DFT results

| formula | space group | system | theory | E_opt (first bright exciton) [eV] | refractive index at λ = 589 nm from the Bethe–Salpeter equation |
|---|---|---|---|---|---|
| FeSeO | P21/c | +2.4% biaxial strain in the (100) plane | HSE06+BSE | 2.859 | 3.324 |